Simulation summary

r²SCAN+rVV10 shifted to the HSE06 gap run on At1 Ba8 P5 [I-4] finished: long-wavelength refractive index = 2.80, electronic part of the relative permittivity (εel) = 7.86, n(589 nm) = 3.57, long-wavelength Δn = 0.056, birefringence Δn at 589 nm = 0.043, direct absorption edge (α = 1 μm⁻¹) = 1.83 eV